DFT-r2SCAN predicts that Zr4Os2C (Fd-3m) has a shear modulus G of 84.9 GPa, an elastic modulus (E) of 222 GPa, a Poisson's ratio σ of 0.31, a density of 10.4 g/cm3, an incompressibility K of 194 GPa and a universal elastic anisotropy index of 0.01. DFT-r2SCAN predicts that YSc2RhGa3Ge2 (Amm2) has a shear modulus G of 69.8 GPa, an elastic modulus (E) of 172 GPa, a Poisson's ratio σ of 0.23, a density of 6.52 g/cm3, an incompressibility K of 105 GPa and a universal elastic anisotropy index of 0.22. DFT-r2SCAN gives Tl2BaSe2 (R-3m) a shear modulus G of 12 GPa and an elastic modulus (E) of 30 GPa. DFT-r2SCAN predicts that ScHf2Ni9 (P4/mmm) has a shear modulus G of 91.8 GPa, an elastic modulus (E) of 236 GPa, a Poisson's ratio σ of 0.29, a density of 10.3 g/cm3, an incompressibility K of 185 GPa and a universal elastic anisotropy index of 0.39.